r2SCAN+SOC run on iron monophosphide (FeP) (space group I4/mmm, tetragonal) finished: total spin moment = 0.00 μB/formula unit
r2SCAN meta-GGA run on MgSi16O32 (space group P2/m, monoclinic) finished: total spin moment = 0.00 μB/formula unit
r2SCAN meta-GGA run on NiAs2O4 (space group P4_2/mbc, tetragonal) finished: total spin moment = 0.00 μB/formula unit
DFT (PBEsol) run on Co3CuNi4 (space group Cm, monoclinic) (remark: another spin order may be lower) finished: total spin moment = 7.31 μB/formula unit
r2SCAN+U run on VP2O7 (space group P21/c) finished: total spin moment = 1.0 μB/formula unit
r2SCAN meta-GGA run on Ti4RuSe8 (space group P-3m1, trigonal) finished: total spin moment = 0.00 μB/formula unit
r2SCAN meta-GGA run on Ba4CaNb3O12 (space group Im-3m, cubic) finished: total spin moment = 0.92 μB/formula unit
r2SCAN+rVV10 run on Pb3HS3Br (space group Cm, monoclinic) finished: total spin moment = 0.00 μB/formula unit
r2SCAN+U+rVV10 run on maricite-type AgMnVO4 finished: total spin moment = 0.00 μB/formula unit
r2SCAN+rVV10 run on Gd2OCl4 (space group P2_1/m, monoclinic) finished: total spin moment = 0.00 μB/formula unit
rMS-RPBEl run on CoPtNi6 (space group P-6m2, hexagonal) finished: total spin moment = 6.2 μB/formula unit
DFT (PBEsol) run on CrIr4Rh2Pd (space group P-4m2, tetragonal) finished: total spin moment = 0.35 μB/formula unit
r2SCAN meta-GGA run on Li2RuP2 (space group P4/mbm) (remark: the magnetic order is undecided) finished: total spin moment = 0.00 μB/formula unit
r2SCAN meta-GGA run on CsKSi2 (space group I4_1/acd, tetragonal) finished: total spin moment = 0.00 μB/formula unit
DFT (PBE) run on Co3Ir (space group Pmm2) finished: total spin moment = 5.10 μB/formula unit
r2SCAN+U run on Cs3Co2F9 (space group C2/c, monoclinic) finished: total spin moment = 8.00 μB/formula unit
PBE0 run on chromium arsenate (CrAsO4) (space group I4_1md, tetragonal) finished: total spin moment = 0.00 μB/formula unit
r2SCAN meta-GGA run on LiBiCu2Fe4O12 (space group Immm, orthorhombic) finished: total spin moment = 13.96 μB/formula unit
DFT (PBEsol) run on Mn5S8 (space group C2/m, monoclinic) finished: total spin moment = 1.83 μB/formula unit
rVV10 run on O3-cobalt dioxide (remark: other calculations of this phase find no net moment) finished: total spin moment = 0.91 μB/formula unit
r2SCAN meta-GGA run on NaAgNiO2 (space group Cmc2_1, orthorhombic) finished: total spin moment = 0.00 μB/formula unit
r2SCAN meta-GGA run on Ag2Hg2SiSe3S2 (space group P1, triclinic) finished: total spin moment = 0.00 μB/formula unit
r2SCAN+U run on Ba3Fe2O7 (space group P3m1, trigonal) finished: total spin moment = 0.00 μB/formula unit
HSE06 hybrid DFT run on Ba4FeCuO4F4 (space group Cmmm) (remark: doubtful; another spin order may be lower) finished: total spin moment = 3.00 μB/formula unit
r2SCAN meta-GGA run on CaLaNi17 (space group R3m, rhombohedral) finished: total spin moment = 9.55 μB/formula unit
PBE0 run on Mn3B4 (space group Immm, orthorhombic) finished: total spin moment = 0.08 μB/formula unit
r2SCAN meta-GGA run on SrCa26F54 (space group Fm-3m) finished: total spin moment = 0.00 μB/formula unit
SCAN run on Mo5Ge3 (space group P63/mcm) finished: total spin moment = 0.59 μB/formula unit
r2SCAN meta-GGA run on Sr2CaSi2 (space group P4/mbm, tetragonal) finished: total spin moment = 0.3 μB/formula unit
r2SCAN+U run on MnIrO3 (space group R-3, rhombohedral) finished: total spin moment = 4.0 μB/formula unit
r2SCAN+U run on Cr4Zr3NbF24 (space group Pm, monoclinic) finished: total spin moment = 0.00 μB/formula unit
r2SCAN+rVV10 run on LaAsSe (space group Pnma, orthorhombic) finished: total spin moment = 0.00 μB/formula unit